DFT results

According to r²SCAN, hexagonal yttrium(III) oxide (Y2O3) (space group P63cm) has a unit cell volume (30 atoms) of 448.8 Å³ and a volume per atom of 14.96 Å³. According to SG4, orthorhombic RhMnCaAs2 (space group F222) has a unit cell volume (Z = 4) of 339.8 Å³ and a volume per atom of 16.99 Å³. According to HSE06, tetragonal InCuBa2O3Te (space group P4/nmm) has a unit cell volume (16 atoms) of 313.1 Å³ and a volume per atom of 19.57 Å³. According to HSE06+D3, rhombohedral OsMn2Rb3H9 (space group R-3m) has a unit cell volume (hexagonal axes, Z = 3) of 631.8 Å³. According to GGA-PBE, rhombohedral lead metagermanate (PbGeO3) (space group R32) has a unit cell volume (hexagonal axes) of 404.2 Å³ and a number of atoms in the cell of 30. According to GGA-PBEsol, cubic Zn3Mn (space group Pm-3m) (remark: not the ground state) has a unit cell volume of 51.79 Å³, a number of formula units Z of 1 and a volume per atom of 12.95 Å³. At the PET-MAD-S 1.6 (machine-learned potential) level, tetragonal TiAg2Cs2S4 (space group P42/mcm) shows a unit cell volume (Z = 2) of 503.7 Å³ and a volume per atom of 27.98 Å³. At the r²SCAN level, monoclinic ordered BeSiAs1.5P0.5 (space group C2) shows a unit cell volume (16 atoms) of 293.9 Å³. According to PET-OMat-S (machine-learned potential), orthorhombic In3CdGa2Zr10 (space group Fmm2) has a unit cell volume (Z = 4) of 1397 Å³. According to r²SCAN+rVV10, triclinic C19H15BrN2O (space group P-1) has a unit cell volume of 764.6 Å³ and a number of atoms in the cell of 76. At the GGA-PBEsol level, orthorhombic Ca4NBiTe (space group Cmcm) shows a unit cell volume of 721.5 Å³ and a number of atoms in the cell of 28. At the r²SCAN level, monoclinic FeY8Sb3TeSe3 (space group C2/m) shows a unit cell volume of 868.1 Å³ and a number of formula units Z of 2.